Calculated properties

Task: estimate the PBEsol result for In2PdNiPt2Y2 (P3m1) (2/2 superlattice).
Answer: volume 19.1 Å³/atom